Computed values

Formula; Space group; Method; Remark; Result
LiLa2RuO6; P21/c; r2SCAN meta-GGA; not the ground state; "unit cell volume 245.7 Å³; number of formula units Z 2"
tetragonal cadmium manganese phosphide (CdMnP); P4/nmm; HSE06 hybrid DFT; -; "volume of the unit cell 109.9 Å³; number of formula units Z 2"
monoclinic silver gold antimonide (Ag₇Au₄Sb); C2/m; r2SCAN meta-GGA; -; "cell volume V (Z = 2) 432.7 Å³; volume per atom 18.03 Å³"
monoclinic As2 B1 In3 P1 Sb1; Cm; HSE06 hybrid DFT; -; unit cell volume (Z = 2) 399.4 Å³